Calculated properties

compound; symmetry; functional; remark; energy of formation [eV per atom]; measured
ZnCo2Ga; Fm-3m; RPA@PBEsol; doubtful: it includes the strain energy of another functional's geometry; -0.14; -
Rb3Ta(O2)4; I-42m; DFT (r2SCAN); -; -1.56; -
CaSO3; P21/c; DFT (r2SCAN); doubtful: it includes the strain energy of another functional's geometry; -2.36; CaSO3 (phase not stated): formation enthalpy -1156 kJ/mol, or -2.396 eV/atom (298 K)
CdCl2-type NiI2; R-3m; revPBE+D3; D3 may have made this false; -0.13; formation enthalpy -96.65 kJ/mol, or -0.3339 eV/atom (298 K)
B2 osmium monosilicide; -; DFT (r2SCAN); -; -0.35; OsSi (P213): formation enthalpy -65.2 kJ/mol (298 K)
alpha-copper(II) orthovanadate; -; r2SCAN+U; -; -1.64; -
C6H24Cl6N3Sb; P-1; r2SCAN+rVV10; -; -0.49; -
Y3Sc2Al3O12 garnet; -; hybrid DFT (HSE06); -; -3.56; -
Ga2Ge2O7; Fd-3m; rev-vdW-DF2; doubtful: it includes the strain energy of another functional's geometry; -1.67; -
ScHfTe3; P3m1; DFT (r2SCAN); -; -1.06; -
GaHfSbO6; P212121; r2SCAN+rVV10; -; -2.51; -
Hf4PdAg; P4/mmm; DFT-PBEsol; -; -0.33; -
CsP7; Pbcm; r2SCAN+rVV10; -; -0.26; -
zinc-blende magnesium telluride; -; HSE06+D3; -; -0.97; MgTe (wurtzite, P63mc): formation enthalpy -209.3 kJ/mol (298 K)
B13C2; R-3m; BEEF-vdW; -; -0.10; -
Mg4NiIn; Immm; DFT (r2SCAN); -; -0.13; -
LiIn2AsS2; I-4m2; DFT-PBEsol; -; -0.67; -
PtCu8; I4/mmm; DFT-PBEsol; -; -0.06; -
ZnNbF6; P-1; DFT (r2SCAN); -; -2.98; -
BePbZn2S4; I-42m; DFT (LDA); -; -0.75; -
Ag8MgZn15Al8O32; I-4; r2SCANh; -; -1.89; -
C11H18INO; P-1; r2SCAN+rVV10; -; -0.19; -
Ti3VSe6; R-3; DFT (r2SCAN); -; -1.30; -
CsKSiSe3; C2/m; r2SCAN+rVV10; -; -1.16; -